Computed values

indium vanadate-V, nitrogen substituting for oxygen, 4g (0.25, 0.12, 0.61), in the defect's most favourable growth limit by r²SCAN with HSE06 band edges -> formation energy (charge +3, Fermi level at VBM) -0.30 eV, formation energy (charge +2, Fermi level at VBM) 0.32 eV, formation energy (charge +1, Fermi level at VBM) 1.96 eV, formation energy (charge 0, Fermi level at VBM) 3.90 eV, formation energy (charge -1, Fermi level at VBM) 5.35 eV
stannite-type CuZn2InS4, sulfur vacancy, at the chemical potential limit most favorable to the defect by r²SCAN with HSE06 band edges (remark: further charges may be stable) -> formation energy (charge +2, Fermi level at VBM) 0.73 eV, formation energy (charge +1, Fermi level at VBM) 1.32 eV, formation energy (charge 0, Fermi level at VBM) 1.80 eV, formation energy (charge -1, Fermi level at VBM) 4.13 eV, formation energy (charge -2, Fermi level at VBM) 6.22 eV